DFT results

* NaInTe2 (space group I-42d, #122): r2SCANh unit-cell volume 609.7 Å³, number of formula units Z 4, volume per atom 38.10 Å³
* GaScO3 (space group R-3c, #167): DFT-PBE unit-cell volume (hexagonal axes) 357.6 Å³, number of atoms in the cell 30
* CaVNO2 (space group I4/mcm, #140): DFT-r2SCAN unit-cell volume (20 atoms) 213.1 Å³
* ordered Sn0.5Ge0.5N (space group I-42d, #122): optB88-vdW unit-cell volume (16 atoms) 242.9 Å³
* PtCo8 (space group I4/mmm): EAM (force field) unit-cell volume 205.9 Å³, number of formula units Z 2
* Cu (copper) (space group Fm-3m, #225): SCAN unit-cell volume 45.36 Å³, number of atoms in the cell 4
* NaLiSe (space group F-43m, #216): DFT-PBE unit-cell volume (Z = 4) 273.2 Å³, volume per atom 22.77 Å³
* Kr (space group R-3m): HSE06+D3 (remark: doubtful: two programs disagree under rVV10) unit-cell volume (hexagonal axes) 501.8 Å³, number of atoms in the cell 9
* Pt10PdAu (space group C2/m, #12): DFT-HSE06 unit-cell volume 367.2 Å³, number of atoms in the cell 24
* Tl2Ga2S2TeSe (space group Pm, #6): PET-MAD-S 1.6 (machine-learned potential) unit-cell volume 214.2 Å³, number of formula units Z 1
* LiGaSeS (space group I212121): vdW-DF3-opt2 unit-cell volume 343.9 Å³, number of atoms in the cell 16, volume per atom 21.49 Å³
* alpha-quartz-type ferric phosphate: DFT-PBE (remark: not the ground state) unit-cell volume (18 atoms) 269.8 Å³
* K2WCl2F4 (space group C2/m, #12): r2SCAN+U unit-cell volume (Z = 2) 357.7 Å³
* BaSn2F6 (space group Immm, #71): DFT-PBEsol unit-cell volume (18 atoms) 310.4 Å³, volume per atom 17.24 Å³
* antifluorite magnesium stannide (space group Fm-3m, #225): revPBE unit-cell volume 325.4 Å³, number of atoms in the cell 12
* RbClF2 (space group R-3m, #166): MS1 unit-cell volume (hexagonal axes, Z = 3) 322.6 Å³